DFT results

According to DFT (r2SCAN), AuZn8Zr3 (R3m, #160) has a magnetization of 0.10 T and a DOS spin polarization at EF of -14 %.
According to DFT (r2SCAN), Cu2Li14S9 (P-3, #147) has a magnetization of 0.057 T and a DOS spin polarization at EF of -94 %.
At the DFT (r2SCAN) level, La2Pt3RhSi4 (P-4m2, #115) shows a magnetization of 0.023 T and a DOS spin polarization at EF of 7 %.
According to DFT (r2SCAN), CuIr2Ni (P4mm, #99) has a magnetization of 0.12 T and a DOS spin polarization at EF of -17 %.
According to r²SCAN+rVV10, AuTe2Y6 (P-62m, #189) has a magnetization of 0.036 T and a DOS spin polarization at EF of -10 %.
According to r²SCAN+rVV10, CrK3Pu3S8 (R-3m, #166) has a magnetization of 0.50 T and a DOS spin polarization at EF of 100 %.
According to DFT (r2SCAN), Ba(O2)2 (barium superoxide) (C2/c, #15) has a magnetization of 0.32 T and a DOS spin polarization at EF of -100 %.
According to r²SCAN+U, Gd2Ni2O5 (Ima2, #46) has a magnetization of 0.00 T and a magnetic energy difference ΔE = E_other − EFM (lowest-energy other order) of -31 meV per magnetic atom.